Calculations on the nickel palladium rhodium oxide NiPdRh2O6 (R3) with r2SCAN+U yield a unit-cell volume (hexagonal axes, 30 atoms) of 312.9 Å³ and a volume per atom of 10.43 Å³.
With DFT (r2SCAN), we obtain for BaThO3 (Imma) a unit-cell volume of 366.6 Å³, a number of atoms in the cell of 20 and a volume per atom of 18.33 Å³.
Calculations on Sr2Pt2Al3 intermetallic (C2/m) with DFT (r2SCAN) yield a unit-cell volume of 311.2 Å³, a number of atoms in the cell of 14 and a volume per atom of 22.23 Å³.
Calculations on aluminium oxide (R3m) with BLYP+D3(BJ) yield a unit-cell volume (hexagonal axes) of 138.2 Å³, a number of formula units Z of 3 and a volume per atom of 9.215 Å³.
Calculations on ZnTiIr2 intermetallic (Fm-3m) with PET-OMAD-S (machine-learned potential) yield a unit-cell volume (Z = 4) of 221.6 Å³ and a volume per atom of 13.85 Å³.
With PBE+U, we obtain for the barium gadolinium tungsten oxide Ba2GdWO6 (I4/mmm) a unit-cell volume (Z = 2) of 316.4 Å³.
Calculations on CdCl2-type nickel dichloride with LAK yield a unit-cell volume (hexagonal axes) of 188.0 Å³ and a number of formula units Z of 3.
With DFT (r2SCAN), we obtain for ordered Cd0.5Zn0.5F2 (C2/c) a unit-cell volume of 294.7 Å³, a number of atoms in the cell of 24 and a volume per atom of 12.28 Å³.
Calculations on BiInO3 (Pna21) with DFT (r2SCAN) yield a unit-cell volume (20 atoms) of 283.0 Å³ and a volume per atom of 14.15 Å³.
Calculations on Ba2Sr2Mn2O7 (P21/c) with PBE+U yield a unit-cell volume of 411.1 Å³ and a number of formula units Z of 2.
With DFT-PBEsol, we obtain for Hg5SSe2Te2 (Imm2) a unit-cell volume (20 atoms) of 608.7 Å³.
Calculations on Hf5ZrSe3 (R3) with DFT-PBEsol yield a unit-cell volume (hexagonal axes) of 553.9 Å³, a number of atoms in the cell of 27 and a volume per atom of 20.51 Å³.
With hybrid DFT (HSE06), we obtain for SrLa2SnO6 (R3) a unit-cell volume (hexagonal axes) of 473.3 Å³, a number of atoms in the cell of 30 and a volume per atom of 15.78 Å³.
With r2SCAN+rVV10, we obtain for the potassium strontium phosphide KSrP (P4/nmm) a unit-cell volume (Z = 2) of 211.6 Å³ and a volume per atom of 35.27 Å³.
Calculations on B2 rhodium aluminide with PET-MAD-S 1.6 (machine-learned potential) yield a unit-cell volume (Z = 1) of 26.48 Å³ and a volume per atom of 13.24 Å³.
With vdW-DF3-opt1, we obtain for ordered LaPtI0.5Br0.5 (C2/m) a unit-cell volume (24 atoms) of 736.8 Å³.